Computed values

Compound  Space group  Method  Total magnetic moment per atom [μB per atom]
fluorite-type palladium dihydride  -  DFT-r2SCAN  0.00
YBF  Cmcm, no. 63  r2SCAN+rVV10  0.00
MoSI  F-43m  rev-vdW-DF2  0.00
Cs<sub>4</sub>PbCl<sub>6</sub> (cesium lead chloride)  R-3c, no. 167  r2SCAN+rVV10  0.00
RbLu<sub>2</sub>F<sub>7</sub> (rubidium lutetium fluoride)  P4/mbm, no. 127  DFT-PBE  0.00
UCuPO  P4/nmm, no. 129  r2SCAN+rVV10  0.00
OsSbP  Pmn2<sub>1</sub>, no. 31  vdW-DF3-opt2  0.00
Ta4BeB7  C2  DFT-r2SCAN  0.00